At the MACE-MPA-0 (machine-learned potential) level, Ni2PdPtSi4 (#6) shows a cell volume V of 108.3 Å³, a number of formula units Z of 1 and a volume per atom of 13.54 Å³. According to PBE, Li10Be2O7 (C2) has a conventional cell volume (38 atoms) of 334.4 Å³. According to SevenNet-l3i5 (machine-learned potential), Pb4CdSeTe4 (I4/mmm) has a cell volume of 672.3 Å³ and a number of formula units Z of 2. At the r2SCAN level, Ge4IrLa2Rh3 (#115) shows a cell volume V of 186.0 Å³ and a number of formula units Z of 1. At the r2SCAN+rVV10 level, Cd8Hg3RuSe4Te8 (#8) shows a unit-cell volume of 1545 Å³, a number of atoms in the cell of 48 and a volume per atom of 32.18 Å³. According to OFR2, AsPt5Sc (#123) has a cell volume V (7 atoms) of 112.4 Å³. According to PBEsol, AuGa3Sc3Si2 (#189) has a unit cell volume of 153.3 Å³, a number of atoms in the cell of 9 and a volume per atom of 17.04 Å³. At the PBEsol level, GaIn4N6Sc (#25) shows a conventional cell volume of 173.6 Å³ and a number of formula units Z of 1.